At the DFT-r2SCAN level, La<sub>2</sub>Pt<sub>2</sub>Pb (space group P4/mbm, #127) shows a cell volume V of 252.7 Å³, a number of atoms in the cell of 10 and a volume per atom of 25.27 Å³.
At the r²SCAN+U level, FrFe2Cl7 (space group Aea2) shows a cell volume V of 1260 Å³ and a number of atoms in the cell of 40.
At the DFT-r2SCAN level, CsLi<sub>2</sub>Br<sub>3</sub> (space group P-4m2, #115) shows a cell volume V of 180.2 Å³, a number of formula units Z of 1 and a volume per atom of 30.03 Å³.
At the optB88-vdW level, AsSb<sub>3</sub>STe<sub>5</sub> (space group R3m, #160) shows a cell volume V (hexagonal axes, Z = 3) of 927.7 Å³ and a volume per atom of 30.92 Å³.
At the DFT-r2SCAN level, NiCuAu<sub>2</sub> (space group Fm-3m, #225) shows a cell volume V (16 atoms) of 227.0 Å³ and a volume per atom of 14.19 Å³.
At the PET-OMAD-S (machine-learned potential) level, Mn2Hf3Si4 (space group C2/m) shows a cell volume V of 268.9 Å³ and a number of atoms in the cell of 18.
At the r²SCAN+D4 level, Ra<sub>6</sub>HgAs<sub>2</sub> (space group C2/m, #12) shows a cell volume V of 1018 Å³ and a number of atoms in the cell of 18.
According to DFT-r2SCAN, Hf<sub>4</sub>PtPd (space group P4/mmm, #123) has a cell volume V (6 atoms) of 114.9 Å³.